Calculated properties

As measured, V2CP (P63/mmc) has a density of 5.38 g/cm³ (theoretical density from lattice parameters). With PBE, we obtain for V2CP MAX phase a density of 5.41 g/cm³, an energy above competing phases of -17 meV/atom, a cohesive energy of 6.24 eV/atom and a states at Fermi level of 0.47 per eV per atom.